[r2SCAN] AlTaO4(001) slab [C2/m, #12] (remark: about 0.4 eV more on a face of like energy): surface semi-local DFT electron affinity (EA) = 2.90 eV, surface ionisation energy I at the semilocal level = 7.55 eV
[r2SCAN+rVV10] layered LiRhO2(0001) slab: surface semi-local DFT electron affinity (EA) = 0.91 eV, surface ionisation energy I at the semilocal level = 2.76 eV